Calculated properties

| compound | space group | system | method | remark | formation energy E_f [eV] |
|---|---|---|---|---|---|
| ordered In0.125Ga0.875P0.875As0.125 | Cm | neutral phosphorus-on-gallium antisite (P_Ga) (site 3 of 4), 32-atom cell, from the pure elements | HSE06 | doubtful: it includes the strain energy of another functional's geometry | 3.16 |